formula, symmetry, method, remark, result
cerium oxyfluoride, No. 129, DFT-HSE06, -, maximum magnitude of the atomic-sphere moment μ(Ce) 0.94 Bohr magnetons
Mn5Ga2Si, No. 139, DFT-r2SCAN, -, elastic constant C11 221 GPa; elastic constant C12 112 GPa; elastic constant C13 75.8 GPa; elastic constant C33 187 GPa; elastic constant C44 94.7 GPa; elastic constant C66 136 GPa
Ag2ZnSiO4, No. 7, DFT-r2SCAN, signs depend on the cell's orientation, piezoelectric constant d31 0.8 pC/N; piezoelectric constant d32 -0.6 pC/N; piezoelectric constant d33 0.5 pC/N; piezoelectric constant d35 -20.4 pC/N
NiGe6, No. 164, DFT-r2SCAN, -, formation energy from the elements 0.03 eV per atom